At the r²SCAN level, Nb13In3 [Amm2, orthorhombic] shows a volume of 18.7 Å³ per atom.
According to r²SCAN, the (100) facet of oP10-chromium tetraboride (terminated by a half-occupied layer of Cr over B) has a tensile surface stress averaged over directions of 1.2 N/m.
According to r²SCAN, LaAgOSe [P4/nmm, tetragonal] has an electron density of states mass of 0.31 m_e, an effective density of conduction states at 300 K of 4.3e+18 per cm³, a distance to the next conduction band of 1.10 eV, a hole mass of 0.70 m_e, a hole density of states mass of 1.6 m_e and an effective density of valence states at 300 K of 4.9e+19 per cm³.
According to r²SCAN, NaYC [I4/mmm, tetragonal] has a net magnetic moment of 0.00 μB per atom.
According to r2SCAN + SOC, NbNi2Pt8 [C2/m, monoclinic] has a spin magnetisation of 0.20 T.
According to r2SCAN with HSE06 band edges, interstitial H in SrSeO3 [P21/m] (in the growth that favours it most) has a formation energy with Fermi level at valence band top (charge +1) of -1.15 eV, a formation energy with Fermi level at valence band top (charge 0) of 2.19 eV and a formation energy with Fermi level at valence band top (charge -1) of 5.17 eV.
At the r2SCAN+rVV10 level, FrYbMnSe3 [Cmcm, orthorhombic] shows a formation energy of -1.55 eV per atom.
At the r²SCAN level, La3MnFeS7 [P6_3, hexagonal] shows a computed band gap of 1.20 eV.
According to r²SCAN, AgBS2 [P2_1, monoclinic] has a distance to the next valence band of 0.00 eV.
At the r2SCAN+rVV10 level, amorphous Si74Al26 oxynitride with 37% N (remark: a learned potential made the glass) shows a mean Born charge (Al) of 2.82 e, a mean Born charge (N) of -2.17 e, a mean Born charge (O) of -1.84 e and a mean Born charge (Si) of 3.20 e.
At the r²SCAN level, ordered RuAl1.5Ga0.5 [C2, monoclinic] shows a volume of 13.8 Å³ per atom.
At the r2SCAN + SOC level, positive charge carriers (holes) in zinc telluride [Cmcm, orthorhombic] (remark: The undoped crystal's own electrons and holes change the coefficient by 10 μV/K or more up to 10²¹ per cm³ at 300 K, up to 10²¹ at 600 K and up to 10²¹ at 900 K, and the second set's often at heavier doping and lower temperature too. Those values hang on the overlap, and on giving electrons and holes the same relaxation time. r2SCAN can close a real gap) shows a Seebeck coefficient at 900 K (doping 1e+18 per cm³) of 20 μV/K, a Seebeck coefficient at 900 K (doping 1e+19 per cm³) of 20 μV/K, a Seebeck coefficient at 900 K (doping 1e+20 per cm³) of 20 μV/K and a Seebeck coefficient at 900 K (doping 1e+21 per cm³) of 20 μV/K.
According to r²SCAN, Y2Au4InGa3 [P-4m2, tetragonal] has a field gradient Vzz (Y) of 3.41 ×10²¹ V/m², a field gradient's asymmetry (Y) of 0.10, a field gradient Vzz (In) of -5.40 ×10²¹ V/m², a field gradient's asymmetry (In) of 0.00, a quadrupole coupling size (In) of 101 MHz and a highest NQR line (In) of 16.8 MHz.
At the PBEsol+DMFT level, WCo5Pt6 [Cmmm, orthorhombic] shows a largest lasting moment of a d shell in the paramagnet of 1.675 μB and a largest instantaneous moment of a d shell of 1.908 μB.
At the r2SCAN+rVV10 with HSE06 band edges level, P6_3/mmc AuSn(10-11) deposited on Pnma Ca2Ge(100) (remark: this method failed a lab check: a barrier's change between two metals on one substrate) shows an electron barrier of 0.53 eV and a hole barrier of 0.17 eV.
At the r²SCAN level, TiFeIrAl [F-43m] shows a static dielectric constant of 44.7.
At the r2SCAN+rVV10 level, the (11-20) facet of C2H5CuINS [P31c, trigonal] (terminated by Cu over Cu and I, from the bulk band edges) shows a surface electron affinity of 3.74 eV.
According to HSE, Bi3InTe4 [I4/mmm, tetragonal] has a computed band gap of 0.00 eV.
At the HSE06+D3(BJ) level, a 2D form of AgBrCl [Cm, monoclinic] (4-layer) shows a computed band gap of 0.00 eV.
According to r2SCAN with HSE06 band edges, an Al vacancy in Ag2Al2SeS3 [C2, monoclinic] has a relaxation energy (hole capture at charge -2) of 0.13 eV and an emission width at 300 K (hole capture at charge -2) of 0.19 eV.
According to r2SCAN+rVV10, non-crystalline In0.62Ga0.38Ox (remark: a learned potential made the glass; this method failed its lab check; its conductivities tend to be low) has a Allen-Feldman thermal conductivity (600 K) of 0.896 W/(m K).
According to r2SCAN+rVV10, half-Heusler HfIrBi has a volume of 21.8 Å³ per atom.
According to r2SCAN shifted to the HSE06 gap, SrInAsO [P6_3mc, hexagonal] has a computed onset above band gap of 0.03 eV, an onset of direct absorption at 10 per μm of 2.39 eV, a direct absorption at 589 nm of 4.4 per μm and an efficiency of an ideal solar cell 0.5 μm thick by direct absorption of 27.0 %.
At the N12-SX level, NiHf [R-3m, rhombohedral] shows a density of states within about 0.2 eV of the Fermi level of 0.487 states/eV per atom and a mean Fermi velocity of 5.926 10⁵ m/s.
At the r²SCAN level, K4CaU3O12 [Im-3m, cubic] shows an energy above hull of 0.0 meV/atom, a cohesive energy of 5.86 eV/atom, a density of 5.75 g/cm³ and a formation energy with spin-orbit coupling of -3.095 eV/atom.
At the r²SCAN level, Cu2Ag7 [I4/mmm] shows a states at the Fermi level of 0.26 per eV per atom.
At the r²SCAN level, Li5OsO6 [C2/m, monoclinic] shows a net magnetic moment of 0.00 μB per atom.
At the r2SCAN+rVV10 level, TiNb2Se2S4 [R3m] shows a log moment slope with log volume of 0.46 and a hydrostatic bulk modulus of 35.8 GPa.
According to TPSS, LiYO2 [P4/nmm, tetragonal] (keeping the LiBiO2 lattice) has a mean electron effective mass of 0.60 electron masses.
According to r2SCAN+rVV10 with HSE06 band edges, Pnma NiGe(011) deposited on I4/mmm BaO2(110) (remark: this method failed a lab check: a barrier's change between two metals on one substrate) has an electron barrier of 2.27 eV and a hole barrier of 1.59 eV.
At the r²SCAN level, Rb2YbP2O7 [C2/c, monoclinic] shows a states at the Fermi level of 0.13 per eV per atom.
According to r²SCAN, Na2ZnV2O7 [P-421m] has a distance to the next valence band of 0.00 eV.